crystal; symmetry; method; remark; result
tetragonal La₂Cr₂O₃S₂; #139; r²SCAN; not the ground state; "unit cell volume 297.8 Å³; number of formula units Z 2"
hexagonal boron(III) chloride; #176; HSE06+D3; -; unit cell volume (Z = 2) 209.8 Å³